Simulation summary

| crystal | symmetry | method | result |
|---|---|---|---|
| Sr4PdCu3 | Pmm2, orthorhombic | r²SCAN | cell volume (Z = 1) 224.5 Å³ |
| SrEuAu4Sn4 | P4mm, tetragonal | SevenNet-l3i5 (machine-learned potential) | unit cell volume 258.8 Å³; number of atoms in the cell 10 |
| Th2Al2C3 | Pnnm | r²SCAN | cell volume (Z = 2) 221.1 Å³ |
| RhCo3Ni2Pt6 | I4/mmm, tetragonal | MACE-MPA-0 (machine-learned potential) | cell volume V (Z = 2) 330.9 Å³ |
| L12 PtAu3 | - | HSE12 | volume of the conventional unit cell (Z = 1) 67.59 Å³ |
| Ga4AsPSb2 | I-4 | DFT-LDA | volume of the unit cell (16 atoms) 386.6 Å³ |
| LiCuVF7 | C2 | r2SCAN+U | unit-cell volume (40 atoms) 441.6 Å³ |
| GeBi2Sb2Te7 | P3m1, trigonal | rev-vdW-DF2 | volume of the unit cell 389.6 Å³; number of atoms in the cell 12 |